DFT results

formula & space group & functional & result \\
\hline
brownmillerite Sr2Fe2O5 & Ima2 & r2SCAN+U+rVV10 & unit cell volume 484.6 Å³; number of atoms in the cell 36 \\
Bi31MnO32Se16 & P4mm & r2SCAN meta-GGA & unit cell volume 1486 Å³; number of formula units Z 1 \\